{"compound": "orthorhombic ordered CaAl1.5Ga2.5", "space_group": "Amm2, #38", "method": "DFT-LDA", "density of states within about 0.2 eV of the Fermi level [states/eV per atom]": 0.238}
{"compound": "TaW2MoN4", "space_group": "P-6m2", "system": "(11-20) surface, 7.1 Å film", "method": "r2SCAN+SOC", "work function [eV]": 4.30}